AuAsP2O8 (C2/m); r2SCAN; energy above hull (E_hull) 49 meV/atom; atomization energy per atom 4.60 eV atom⁻¹; crystallographic density D_x 4.67 g/cc; ΔH_f (incl. SOC) -1.613 eV atom⁻¹
Np4Sc4O11 (Pm); r2SCAN+U; energy above hull (E_hull) 56 meV/atom; crystallographic density D_x 8.34 g/cc
TiMg30CaO32 (P4/mmm); r2SCAN+U; energy above hull (E_hull) 33 meV/atom; crystallographic density D_x 3.62 g/cc
TcRb2Br5F (I4mm); r2SCAN+rVV10; energy above hull (E_hull) 39 meV/atom; atomization energy per atom 3.38 eV atom⁻¹; crystallographic density D_x 4.21 g/cc
RuGaBiO6 (P4_2nm); r2SCAN; energy above hull (E_hull) 42 meV/atom; atomization energy per atom 4.50 eV atom⁻¹; crystallographic density D_x 7.61 g/cc; ΔH_f (incl. SOC) -1.282 eV atom⁻¹
C9H12N2O2S (P2_1); r2SCAN+rVV10; energy above hull (E_hull) 195 meV/atom; atomization energy per atom 4.66 eV atom⁻¹; crystallographic density D_x 1.49 g/cc
NdLaN2 (R-3m); r2SCAN (remark: 4f levels left out); energy above hull (E_hull) 10 meV/atom; crystallographic density D_x 7.22 g/cc
ZrHfLi2O2N2 (P4/mmm); r2SCAN; energy above hull (E_hull) 43 meV/atom; atomization energy per atom 6.13 eV atom⁻¹; crystallographic density D_x 6.86 g/cc; ΔH_f (incl. SOC) -2.320 eV atom⁻¹
SnPuKTe3 (P2_1/m); r2SCAN+rVV10; energy above hull (E_hull) 39 meV/atom; atomization energy per atom 3.63 eV atom⁻¹; crystallographic density D_x 5.79 g/cc; ΔH_f (incl. SOC) -1.005 eV atom⁻¹
Ta2K3AsSe11 (Cc); r2SCAN+rVV10; energy above hull (E_hull) 0.0 meV/atom; atomization energy per atom 3.92 eV atom⁻¹; crystallographic density D_x 5.04 g/cc; ΔH_f (incl. SOC) -0.842 eV atom⁻¹
Rb3NbF8 (P63mc); r2SCAN; energy above hull (E_hull) 0.0 meV/atom; atomization energy per atom 4.62 eV atom⁻¹; crystallographic density D_x 4.02 g/cc
Au3Cs6H2Cl (C2/m); r2SCAN+rVV10; energy above hull (E_hull) 75 meV/atom; atomization energy per atom 2.42 eV atom⁻¹; crystallographic density D_x 4.93 g/cc; ΔH_f (incl. SOC) -0.544 eV atom⁻¹
MgV2O2F6 (C2); r2SCAN+U; energy above hull (E_hull) 90 meV/atom; crystallographic density D_x 3.24 g/cc
Ir3Si5 (P2_1/c); r2SCAN; energy above hull (E_hull) 0.0 meV/atom; atomization energy per atom 6.25 eV atom⁻¹; crystallographic density D_x 10.07 g/cc; ΔH_f (incl. SOC) -0.652 eV atom⁻¹ [measured: density 10.17 g/cm³ (monoclinic)]
SnBa2S3F2 (Pnma); r2SCAN; energy above hull (E_hull) 0.0 meV/atom; atomization energy per atom 4.70 eV atom⁻¹; crystallographic density D_x 4.56 g/cc; ΔH_f (incl. SOC) -2.456 eV atom⁻¹
Rb2Pb2TeO6 (C2/m); r2SCAN; energy above hull (E_hull) 66 meV/atom; atomization energy per atom 3.76 eV atom⁻¹; crystallographic density D_x 6.27 g/cc; ΔH_f (incl. SOC) -1.295 eV atom⁻¹